First-principles data

Crystal & Symmetry & Case & Method & Remark & Result \\
\hline
non-crystalline Ge20Si12As5Se63 (at.%) & - & - & r2SCAN+rVV10 & a learned potential made the glass; this method failed its lab check; its conductivities tend to be low & κAF(100 K) 0.135 W m-1 K-1; κAF(150 K) 0.145 W m-1 K-1; κAF(200 K) 0.149 W m-1 K-1; κAF(250 K) 0.151 W m-1 K-1; κAF(400 K) 0.154 W m-1 K-1; κAF(500 K) 0.155 W m-1 K-1 \\
BiRh2Te3 & P-3m1 & - & r2SCAN+rVV10 & - & mean imaginary dielectric constant ε₂ due to interband transitions at wavelengths of 800 to 2500 nm 68 \\
Y2CoNiIn4 & Amm2 & - & r2SCAN & - & density ρ 7.622 g/cm3; mean nearest-neighbour (NN) spacing 2.718 angstrom; unit-cell edge length a 7.402 angstrom; length of lattice vector b 4.284 angstrom; length of lattice vector c 10.37 angstrom; average distance between Ni and its 9 nearest neighbours 2.807 angstrom \\
CuAlW2O8 & C2/c & - & PBEsol & doubtful & average high-frequency dielectric constant 8.696; mean long-wavelength refractive index 2.949 \\
SrSi7P10 & P1 & at 300 K & r2SCAN & - & lattice thermal conductivity 1.8 W m-1 K-1; isotopically pure κph 1.8 W m-1 K-1; lattice thermal conductivity at a grain size of 100 nm 1.5 W m-1 K-1; lattice thermal diffusivity 1.1 mm²/s; CV/V 1.67 MJ/(m³ K); mode-heat-capacity-weighted average anharmonic linewidth as a percentage of frequency 1.7 \\
NaCl-type MnN & - & - & r2SCAN & - & net magnetization 0.00 μB per atom \\
wurtzite ZnSe & P63mc & electrons as charge carriers & r2SCAN + SOC & - & thermopower S with 1e+18 carriers/cm³ at 900 K -380 uV/K; thermopower S with 1e+19 carriers/cm³ at 900 K -194 uV/K; thermopower S with 1e+20 carriers/cm³ at 900 K -66 uV/K \\
Nb6VMo & I4/mmm & - & r2SCAN & - & D(EF) 1.11 per eV per atom \\
TiV6W5 & Immm & - & r2SCAN & - & density ρ 12.1 g/cm3 \\
La6GeAs3P2 & C2/m & - & r2SCAN+rVV10 & - & EFG Vzz (Ge) 5.22 ×10²¹ V/m²; asymmetry parameter η of the Ge EFG tensor 0.86; magnitude of the Ge quadrupole coupling constant 24.7 MHz; highest ν_NQR(Ge) 3.86 MHz; EFG Vzz (P) 0.09 ×10²¹ V/m²; asymmetry parameter η of the P EFG tensor 0.35 \\
BaAg6Ga2 & P4/mmm & - & r2SCAN & - & lowest formation energy of an AB + BA antisite defect pair 0.24 eV \\
non-crystalline Si0.72Ba0.19Mg0.09O0.54N0.78 & - & - & r2SCAN with HSE06's shift & a learned potential made the glass & calculated optical band gap (Tauc) 4.366 eV; real part of the refractive index at 633 nm 1.836 \\
MoSi2N4 monolayer contacted by Cd(0001) & - & - & r2SCAN+rVV10 & - & ideal work of separation (unrelaxed) 0.399 J/m^2; vertical separation dz at the interface 3.31 angstrom; WF of the contact 3.92 eV; sheet-induced vacuum level shift -0.373 eV \\
MgTi2O2(PO4)2 & P21/c & Mg on the Ti site & r2SCAN with HSE06 band edges & - & (1-/2-) double acceptor level above the valence band 2.18 eV; (1-/2-) double acceptor level below the conduction band 2.89 eV \\
RaVSi2O7 & I4/mmm & - & r2SCAN+U shifted to the HSE06 gap & - & long-wavelength refractive index 1.75; ε∞ 3.08; index of refraction n for 589 nm light 1.77; long-wavelength birefringence 0.114; 589 nm birefringence 0.122; Abbe number Vd 54 \\
TlIn3P4S16 & P-4 & - & HSE06+D3 & - & volume 23.2 Å³ per atom \\
La2AgP2O & C2/m & electrons as charge carriers & HSE06 + SOC & - & maximum PF/τ at 300 K 6.7 ×10¹⁰ W/(m K² s); maximum PF/τ at 600 K 15 ×10¹⁰ W/(m K² s); maximum PF/τ at 900 K 22 ×10¹⁰ W/(m K² s) \\
Zr2Ni3AuAl2 & P3m1 & - & r2SCAN & - & ε2^inter(0.5 eV) 23; ε2^inter(0.75 eV) 36; ε2^inter(1 eV) 30; ε2^inter(1.25 eV) 18; ε2^inter(1.5 eV) 14; ε2^inter(2 eV) 15 \\
BaSrAg2P2 & P-3m1 & - & r2SCAN+rVV10 & - & root-mean-square displacement of Ba along one axis at 298 K 0.094 angstrom; root-mean-square displacement of Sr along one axis at 298 K 0.095 angstrom; root-mean-square displacement of Ag along one axis at 298 K 0.102 angstrom; root-mean-square displacement of P along one axis at 298 K 0.098 angstrom \\
Ta2W2Cu & I4/mmm & - & PBEsol & - & wavenumber of the lowest-lying optical phonon at the Brillouin zone centre (negative if imaginary) 100.9 cm⁻¹; ab-plane electron-phonon resistivity at 300 K 25.18 uOhm cm; phonon-limited electrical resistivity ρc at 300 K 39.86 uOhm cm; electron-phonon coupling strength λ 0.507; mean free path of electrons at 300 K 5.791 nm \\
Nb4ZrS9Te & P3m1 & - & r2SCAN+D3(BJ) & - & wavenumber of the lowest-lying optical phonon at the Brillouin zone centre (negative if imaginary) 17.73 cm⁻¹ \\
Zr4Al2CN & P-3m1 & - & r2SCAN & - & bulk modulus B0 139 GPa \\
Ge4Si3H2Se3Cl6 & P21/c & - & r2SCAN+rVV10 & - & calculated smallest direct band-gap energy Eg,dir 0.91 eV \\
La5Sn3 & I4/mcm & - & r2SCAN & - & G-modulus 17.7 GPa; Young's modulus (Y) 46.9 GPa; negative ratio of transverse to axial strain 0.33; density ρ 6.53 g/cm3; B 43.8 GPa; universal anisotropic index 1.4 \\